Calculated properties

| Crystal | Space group | Functional | Total magnetic moment [μB/formula unit] |
|---|---|---|---|
| PdAg4Au7 | P2/m | r²SCAN | 0.00 |
| Cs8Te3 | Pm-3m | GGA-PBE | 0.00 |
| Ta4Ni11 | C2/m | GGA-PBE | 0.00 |
| CdZnW2N4 | P3m1 | r2SCAN+rVV10 | 0.00 |
| LuCuSn | P6_3mc | r²SCAN | 0.00 |
| A15 Mo3Sn | Pm-3n | r²SCAN | 0.00 |
| MoAl6 | Cmcm | r²SCAN | 0.00 |
| BaLa2Ga3Al2 | R-3m | r2SCAN+rVV10 | 0.00 |
| LaVNiP2 | I-4m2 | optPBE-vdW | 1.65 |
| KSr3TaO6 | R-3c | r²SCAN | 0.00 |
| Cu6TaO8 | I422 | r²SCAN | 0.00 |
| AgCuCdSnSe4 | I-4 | r²SCAN | 0.00 |
| CoCrF6 | P-1 | r2SCAN+U | 1.00 |
| Li3OI | Pm-3m | r²SCAN | 0.00 |
| K2AgVS4 | Fddd | r²SCAN | 0.00 |
| Rh4CoAl5 | P4/mmm | DFT-LDA | 0.00 |